Computed values

According to r²SCAN, Ba3 Mg1 Sn3 (C2/m, monoclinic) has a volume of the conventional unit cell of 1029 Å³ and a number of atoms in the cell of 28. According to HISS, B1 C1 Nb1 (P-6m2, hexagonal) has a volume of the conventional unit cell of 108.1 Å³ and a number of formula units Z of 4. According to PBEsol, Al2 Fe8 Si1 (C2/m, monoclinic) has a volume of the conventional unit cell (Z = 2) of 240.0 Å³ and a volume per atom of 10.91 Å³. According to BEEF-vdW, Al1 Bi2 O6 Ru1 (R-3, rhombohedral) has a volume of the conventional unit cell (hexagonal axes) of 363.1 Å³ and a number of formula units Z of 3. According to HSE06, Ag1 Na2 O2 Rb1 (Pnnm, orthorhombic) has a volume of the conventional unit cell of 230.5 Å³ and a number of formula units Z of 2. According to r²SCAN, Fe3 Mo2 Ta2 (P6/mmm, hexagonal) has a volume of the conventional unit cell (7 atoms) of 100.3 Å³ and a volume per atom of 14.33 Å³. According to r²SCAN+rVV10, Se5 Te1 Th2 (Pm, monoclinic) has a volume of the conventional unit cell of 239.1 Å³ and a number of formula units Z of 1. According to r²SCAN+rVV10, LiSnAs (R-3m) has a volume of the conventional unit cell (hexagonal axes, 18 atoms) of 394.9 Å³ and a volume per atom of 21.94 Å³.